formula; symmetry; case; theory; surface IP [eV]
AuCoF₆; P1̄, no. 2; freestanding sheet, layer count 2; HSE; 10.29
CdCsLuTe₃(021) surface; Cmcm, no. 63; outermost layer half a plane of Lu, subsurface Te, from the bulk band edges; r2SCAN+rVV10; 4.09
SSe₂Zn₃(100) surface; I4̄m2, no. 119; 7.8 Å thick film; HSE; 6.41
Sr2Ni(SeO3)3; P-1; (1-10) surface, ending in O over SeO, from the bulk band edges; r2SCAN+U; 6.22
Sr3Fe2O5; Immm; (101) surface, ending in half a plane of Sr over Sr and O, from the bulk band edges; HSE; 2.43
LuO₉Ru₃(001) surface; P2₁/m, no. 11; outermost layer half a plane of Ru, subsurface O, from the bulk band edges; r²SCAN; 6.88
CaCu₂S₂(101̄1) surface; P3̄m1, no. 164; outermost layer Cu, subsurface S, from the bulk band edges; r²SCAN; 3.96
Cs₂INO₃(011) surface; Pnma, no. 62; -; r²SCAN; 5.72